Simulation summary

Q: What does PBEsol give for Rb2NbBr2I4 (I4/mmm)?
A: The volume of the conventional unit cell is 665.8 Å³, the number of formula units Z is 2 and the volume per atom is 36.99 Å³.

Task: estimate the SCAN+rVV10 result for cubic BaZrO<sub>3</sub>.
Answer: volume of the conventional unit cell 73.74 Å³ and number of atoms in the cell 5